Calculated properties

When Mg3CdTa2O9 [P3c1] is calculated with r2SCAN, the conventional cell volume (30 atoms) is 340.5 Å³.
When niobium vanadium carbide (Nb2VC3) [P4/nmm] is calculated with PBEsol, the cell volume V (Z = 2) is 124.3 Å³.
When vanadium chromium silicide (VCr2Si6) [I4/mmm] is calculated with r2SCAN, the cell volume V is 214.4 Å³ and the number of atoms in the cell is 18.
We ran r2SCAN on GeBi2SeTe3 [Imm2] and found that its cell volume V is 469.0 Å³, its number of atoms in the cell is 14 and its volume per atom is 33.50 Å³.
We ran PET-MAD-S 1.6 (machine-learned potential) on GeSi3C3Sn [P3m1] and found that its cell volume V (Z = 1) is 111.8 Å³.
When Ge3Si6C5 [R3m] is calculated with GFN1-xTB (tight binding) (remark: doubtful: it relaxed to a cell whose proportions differ from the given one's by over 8%), the unit-cell volume (hexagonal axes, 42 atoms) is 597.3 Å³.
We ran r2SCAN on Ca2Pb2Te3S [I4/mmm] and found that its unit cell volume is 510.3 Å³ and its number of formula units Z is 2.
When Ge3Se7 [P1] is calculated with r2SCAN+rVV10, the unit cell volume is 2188 Å³, the number of formula units Z is 8 and the volume per atom is 27.35 Å³.
When Pd4GeSi3 [Pm] is calculated with LDA, the volume of the unit cell is 116.7 Å³, the number of formula units Z is 1 and the volume per atom is 14.59 Å³.
We ran r2SCAN on iron vanadium nitride (FeV3N4) [Cm] and found that its conventional cell volume is 143.0 Å³ and its number of formula units Z is 2.
When Ca2RuIn intermetallic [Immm] is calculated with r2SCAN, the conventional cell volume (Z = 2) is 231.8 Å³.
We ran HSE06 on barium metaniobate [Pmma] and found that its unit cell volume is 252.0 Å³ and its number of atoms in the cell is 18.
When Lu3NiCu2Al3 intermetallic [P-62m] is calculated with r2SCAN, the conventional cell volume (9 atoms) is 158.8 Å³.
We ran PBE on spinel magnesium cobaltite and found that its unit cell volume (Z = 8) is 545.3 Å³.
When barium lanthanum platinum oxide (BaLa2PtO5) [P4/mbm] is calculated with r2SCAN, the cell volume (Z = 2) is 283.7 Å³ and the volume per atom is 15.76 Å³.
When Cr4Zn2CN [P-3m1] is calculated with HSE06, the volume of the unit cell is 85.40 Å³, the number of formula units Z is 1 and the volume per atom is 10.68 Å³.
When ordered Mg1.5Zn0.5Ag3 [P4mm] is calculated with r2SCAN, the volume of the unit cell (10 atoms) is 173.3 Å³.
When Li2HgSnS2Te2 [C2] is calculated with HSE06, the unit cell volume is 441.1 Å³ and the number of atoms in the cell is 16.
When copper mercury aluminum oxide (CuHg3AlO5) [P21] is calculated with r2SCAN+rVV10, the volume of the conventional unit cell (40 atoms) is 577.2 Å³.
When sodium cadmium fluoride (Na2CdF6) [Fm-3m] is calculated with PBEsol, the volume of the unit cell (36 atoms) is 498.2 Å³.
We ran LDA on lanthanum zinc titanate [R-3] and found that its volume of the conventional unit cell (hexagonal axes) is 353.2 Å³, its number of atoms in the cell is 30 and its volume per atom is 11.77 Å³.
We ran r2SCAN on scandium beryllium carbide (ScBeC) [P-6m2] and found that its cell volume (Z = 1) is 30.57 Å³.
When thallium manganese selenide (TlMnSe2) [P-3m1] is calculated with r2SCAN, the volume of the conventional unit cell is 96.48 Å³ and the number of formula units Z is 1.
When Ba2MgCl6 [P212121] is calculated with r2SCAN+rVV10, the volume of the conventional unit cell (36 atoms) is 1043 Å³ and the volume per atom is 28.97 Å³.
When WO3 [R-3c] is calculated with PBEsol, the unit-cell volume (hexagonal axes) is 322.4 Å³ and the number of formula units Z is 6.
We ran r2SCAN on K4O(O2) [C2/m] and found that its volume of the conventional unit cell (Z = 2) is 281.5 Å³.
When MgScInSiO6 [R3] is calculated with r2SCAN, the unit-cell volume (hexagonal axes) is 306.2 Å³, the number of formula units Z is 3 and the volume per atom is 10.21 Å³.
We ran PBE+rVV10L on AlBP2 [P-4m2] and found that its conventional cell volume is 63.65 Å³ and its number of formula units Z is 1.
We ran AM05 on Nd3Ga3Ge2O10S3 [P-62c] and found that its cell volume (Z = 2) is 640.1 Å³.
When Fe7Pt9 [I4/mmm] is calculated with r2SCAN (remark: not the ground state), the cell volume (32 atoms) is 455.8 Å³.
When erbium zinc silicide (Er3Zn4Si4) [Immm] is calculated with r2SCAN, the unit cell volume (22 atoms) is 392.0 Å³.
When TlCdInI2Br4 [C2] is calculated with rev-vdW-DF2, the cell volume V (18 atoms) is 665.9 Å³.